Simulation summary

Task: estimate the PET-OMat-S (machine-learned potential) result for orthorhombic NbWSi4 (No. 65) (remark: without LO-TO splitting).
Answer: highest Γ-point phonon frequency 384 1/cm

Task: estimate the r²SCAN result for hexagonal EuRhAs (No. 194).
Answer: largest atomic magnetic moment 6.71 μB, magnetic polarization J 0.00 T, absolute DOS spin polarization at E_F 0.0 % and energy by which FM order is favored over the best competing order -18 meV per magnetic atom